Rb₂Pt(OH)₆ (#148) by r2SCAN -> energy above hull 0.0 meV/atom, cohesive energy 3.75 eV/atom, density 4.71 g/cm³, formation energy with spin-orbit coupling -1.204 eV/atom
PbSe(100)/ZnTe(100) stack, coincidence cell 2 by r²SCAN+rVV10 with HSE06 band edges -> valence offset (film less substrate) -0.00166 eV, conduction offset (film less substrate) -1.72 eV
Y₈CoSn₂ (#12) by r2SCAN -> states at the Fermi level 0.53 per eV per atom
KNaGdNbO5 (P4/nmm) by r2SCAN -> isochoric specific heat at 298 K 0.462 J/(g K)
AuIn₃Sb₂Te₂ (#115) by r²SCAN0 -> calculated band gap 0.8 eV
NiGe in contact with CdS(0001) by r2SCAN -> interface energy 1.00 J/m²
ScGa(BO₃)₂ (#148), (101̄4) surface, O-terminated, with O and ScGaB₂O₂ beneath, from the bulk band edges by r2SCAN -> surface ionization energy 7.9 eV
BaRhPdInSn (#129), (112) surface by RPBE -> adsorption energy of O by RPBE 0.06 eV, adsorption energy of CO by RPBE -1.55 eV, adsorption energy of O less that of CO by RPBE 1.61 eV
Sr₅Bi₃ (#193) by r²SCAN+rVV10 -> electrons outside the atoms per formula unit 0.29
alpha-BaCu₂Se₂, -1.5% biaxial strain in the (001) plane by PBEsol -> hole mass (harmonic mean over directions) 0.297 m_e, median energy of the optical transitions 3.649 eV, energy relative to the unstrained cell 3.920 meV/atom, mean in-plane stress, positive in tension -1.998 GPa
BeWO₄ (#223) by DD-RSH-CAM with spin-orbit coupling -> calculated band gap 9.9 eV
Na₂AgGdBr₆ (#5) by r²SCAN+rVV10 shifted to the HSE06 gap -> refractive index at 589 nm (nearly perpendicular to the ab plane) 1.79, refractive index at 589 nm (at 5° from a) 1.80, refractive index at 589 nm (along b) 1.81